Simulation summary

BaSr3Bi2O (space group I4mm) by HSE06 -> least vertical distance from the electrons' band to the next, near its edge, in HSE06, up to 5 eV 0.62 eV